{"formula": "CuSeO4·5H2O", "sg": "P-1", "xc": "r2SCAN+U+rVV10", "volume [Å³ per atom]": 8.7}
{"formula": "Ga₆As₃Sb₂Bi", "sg": "C2/m", "xc": "DFT (PBEsol)", "volume [Å³ per atom]": 21.3}
{"formula": "CaPdAuSi₂", "sg": "I4̄m2", "xc": "r2SCAN meta-GGA", "volume [Å³ per atom]": 18.1}
{"formula": "Ti2NbBi", "sg": "P4/mmm", "xc": "r2SCAN meta-GGA", "volume [Å³ per atom]": 18.6}
{"formula": "MgCrPuO₆", "sg": "P3̄1c", "xc": "r2SCAN+U", "volume [Å³ per atom]": 11.0}
{"formula": "ordered CdSe₀.₅Te₀.₅", "sg": "Pmmn", "xc": "r2SCAN meta-GGA", "volume [Å³ per atom]": 25.7}
{"formula": "Pt₂PdIn", "sg": "P2₁/m", "xc": "r2SCAN meta-GGA", "volume [Å³ per atom]": 16.2}
{"formula": "ordered Sn₀.₁₂₅Si₀.₃₇₅Ge₀.₅", "sg": "Pm", "xc": "HSE06 hybrid DFT", "volume [Å³ per atom]": 23.1}